formula & symmetry & case & functional & remark & result \\
\hline
V2Al5Ge5 & Cmcm & - & r2SCAN meta-GGA & - & V 3d partial density of states at the Fermi level per eV per V atom 0.69; Al 3p partial density of states at the Fermi level per eV per Al atom 0.12; Ge 4s partial density of states at the Fermi level per eV per Ge atom 0.037; Ge 4p partial density of states at the Fermi level per eV per Ge atom 0.19 \\
TaFe$_4$In intermetallic & #216 & - & r2SCAN + spin-orbit coupling & - & μ$_{orb}$ of Ta (spins ∥ a) -0.058 μB; μ$_{orb}$ of Fe (spins ∥ a) 0.060 μB; μ$_{orb}$ of In (spins ∥ a) 0.003 μB \\
Hg1 Pb4 S1 Te4 & #160 & - & PET-OMAD-S (machine-learned potential) & - & formation energy per atom -0.32 eV/atom \\
MnPt(110)/PtSb(10$\bar{1}$0) & - & - & r2SCAN+rVV10 & - & ideal work of separation 2.34 J/m²; minimum atom–atom distance between film and substrate 2.58 Å; Φ(MnPt) − Φ(PtSb) -0.15 eV \\
potassium indium plutonium chloride (KIn$_2$PuCl$_6$) & #5 & - & r2SCAN+U & - & energy above the convex hull 43 meV/atom; mass density 3.51 g/cm^3 \\
chromium tin fluoride (CrSnF$_4$) & #15 & at 300 K & r2SCAN+U & - & heat-carrier mean free path (median) 7.1 nm; median speed of heat-carrying phonons 2.0 km/s; median lifetime of heat-carrying phonons 3.2 ps \\
bismuth tin telluride (BiSn$_2$Te$_3$) & #71 & - & r2SCAN+rVV10 & - & ε″ (interband, 3 eV) 9.6; ε″ (interband, 5 eV) 1.7 \\
gadolinium iridium aluminum germanide (Gd$_2$IrAl$_4$Ge$_2$) & #139 & - & r2SCAN meta-GGA & - & density of states at the Fermi level 0.22 per eV per atom \\
CaIn2O4 & Fd-3m & - & r2SCAN meta-GGA & - & formation energy per atom -2.25 eV/atom \\
calcium aluminum sulfide (CaAl$_2$S$_4$) & #97 & - & MACE-MPA-0+D3(BJ) (machine-learned potential) & - & formation energy per atom -1.50 eV/atom \\
BaMg$_4$Ag$_2$ intermetallic & #166 & - & r2SCAN meta-GGA & - & free-carrier plasma energy without interband screening 5.03 eV; minimum unscreened plasma energy over polarizations 2.93 eV; energy of the lowest-lying plasmon 8.32 eV; plasmonic quality factor −ε$_1$/ε$_2$ at 633 nm 0.77; solar absorptance α$_s$ (opaque) 27 %; visible light transmittance of a 10 nm film 27 % \\
Ca$_2$MgAu$_4$Sn$_3$ intermetallic & #115 & - & r2SCAN meta-GGA & - & unscreened plasma frequency 4.95 eV; Fermi-surface rms average of v$_F$ 7.44 ×10⁵ m/s; ρλ 16.0 ×10⁻¹⁶ Ω m²; lowest Drude plasma frequency 4.82 eV; largest principal value of ω$_p$ 5.21 eV; ρλ product along the best axis 15.8 ×10⁻¹⁶ Ω m² \\
potassium gadolinium cadmium telluride (KGdCdTe$_3$) & #63 & - & r2SCAN+rVV10 & - & average Bader volume of K 22.8 Å³; average Bader volume of Gd 18.9 Å³; average Bader volume of Cd 22.1 Å³; average Bader volume of Te 47.0 Å³ \\
Ca$_2$Mg$_5$Ag$_5$ intermetallic & #47 & - & r2SCAN meta-GGA & - & bandwidth of hyperbolic dispersion 0.00 eV; average interband ε₂ between 800 and 2500 nm 29 \\
GaN–a-Zr$_{0.7}$Al$_{0.3}$O$_{1.59}$N$_{0.18}$ interface & - & - & r2SCAN meta-GGA & a learned potential made the glass & ρ (insulator) 4.70 g/cm^3; electronic dielectric constant of the gate insulator 4.31 \\
VFeCo$_2$ intermetallic & #123 & - & r2SCAN meta-GGA & - & wavelength of the dip in R(λ) 440 nm; reflectivity at the bottom of the spectral dip 57 % \\
sodium indium vanadium fluoride (Na$_2$InVF$_6$) & #1 & - & r2SCAN+U & - & minimum vanadium–fluorine bond distance d$_{min}$ 1.93 Å; minimum sodium–fluorine bond distance d$_{min}$ 2.25 Å; minimum indium–fluorine bond distance d$_{min}$ 2.44 Å \\
Gd(C2O4)Cl·3H2O & P21/c & - & HSE06 hybrid DFT & - & calculated direct gap E$_g$^dir 5.08 eV \\
C11H18O3 & P21 & - & r2SCAN+rVV10 & - & effective mass of electrons 3.50 m₀ \\
Ag$_6$Ga$_2$Al$_3$ intermetallic & #166 & - & r2SCAN meta-GGA & - & free-carrier plasma energy without interband screening 7.54 eV; minimum unscreened plasma energy over polarizations 6.04 eV; energy of the lowest-lying plasmon 9.67 eV; plasmonic quality factor −ε$_1$/ε$_2$ at 633 nm 1.2; solar absorptance α$_s$ (opaque) 19 %; visible light transmittance of a 10 nm film 20 % \\
sodium lithium molybdenum fluoride (Na$_2$LiMoF$_6$) & #225 & - & DFT-LDA & - & largest on-site spin moment 2.501 μB \\
silver nickel ruthenium fluoride (AgNiRuF$_6$) & #163 & - & r2SCAN+U & - & effective hole mass parallel to the ab plane 11 m₀; c-axis hole mass m$_h$,c 11 m₀ \\
hafnium zirconium oxide (HfZrO$_4$) & #7 & complex formed by a Mg-on-Hf substitution and a Ti-on-Hf substitution, an ordered alloy & r2SCAN meta-GGA & - & binding energy of the complex ((Mg$_{Hf}$-Ti$_{Hf}$) (q = -2) formed from Mg$_{Hf}$ (q = -2) + Ti$_{Hf}$ (q = 0), positive = bound) 0.17 eV; binding energy of the complex ((Mg$_{Hf}$-Ti$_{Hf}$) (q = -3) formed from Mg$_{Hf}$ (q = -2) + Ti$_{Hf}$ (q = -1), positive = bound) -0.23 eV; binding energy of the complex ((Mg$_{Hf}$-Ti$_{Hf}$) (q = -4) formed from Mg$_{Hf}$ (q = -2) + Ti$_{Hf}$ (q = -2), positive = bound) -0.50 eV \\
melt-quenched amorphous indium tin gallium oxide (Sn/(In+Sn+Ga) = 0.13, Ga/(In+Sn+Ga) = 0.08) & - & - & r2SCAN+rVV10 & a learned potential made the glass & 300 K min. thermal conductivity (Cahill-Pohl) 0.91 W/mK; Cahill-Pohl minimum thermal conductivity at high temperature 1.0 W/mK; longitudinal wave velocity 5.10 km/s; transverse sound velocity 2.51 km/s \\
Mg3Te2S & Cc & at 1 GPa & r2SCAN meta-GGA & - & longest Te bond length in the first coordination shell 2.788 Å; dilatation ΔV/V -2.171 % \\
C$_{15}$H$_{15}$FN$_2$OS & #9 & - & r2SCAN+rVV10 & - & shear elastic modulus 4.7 GPa; E 12.5 GPa; lateral contraction ratio ν 0.33; mass density 1.52 g/cm^3; bulk modulus under hydrostatic loading 12.0 GPa; universal elastic anisotropy (A$_U$) 17 \\
lutetium cobalt boride (LuCo$_3$B$_2$) & #191 & - & r2SCAN meta-GGA & - & J$_s$ 0.050 T; DOS spin polarization at E$_F$ -5 % \\
Rh$_5$Ni$_4$ intermetallic & #139 & (001) surface plane, 5.5 Å film & HSE06 hybrid DFT & doubtful: it includes the strain energy of another functional's geometry & surface formation energy 1.96 J/m² \\
Sr$_3$CuGa$_3$ intermetallic & #12 & - & r2SCAN meta-GGA & - & V$_{zz}$(Cu) 3.00 ×10²¹ V/m²; Cu quadrupolar asymmetry parameter η$_Q$ 0.32; modulus of the copper nuclear quadrupole coupling e²Qq/h 16.0 MHz; highest pure quadrupole resonance frequency of copper 8.12 MHz \\
rhenium iodide (ReI$_3$) & #11 & Se-on-I substitution, site 2e at 0.46 0.25 0.56 & HSE06 hybrid DFT & - & transition level ε(0/-1) measured from the VBM 0.90 eV; transition level ε(0/-1) measured down from the CBM 0.43 eV \\
CsCl-type ErSb & - & 121Sb Mössbauer spectroscopy & r2SCAN+rVV10 & - & isomer shift (IS) at the Sb site relative to InSb 0.41 mm/s; antimony nuclear quadrupole coupling e²Qq 0.00 mm/s \\
Ta$_5$N$_6$(10$\bar{1}$2)/Cr$_3$C$_2$(001) & - & - & r2SCAN+rVV10 & - & ideal work of separation 3.45 J/m²; minimum atom–atom distance between film and substrate 1.92 Å; Φ(Ta$_5$N$_6$) − Φ(Cr$_3$C$_2$) -1.35 eV \\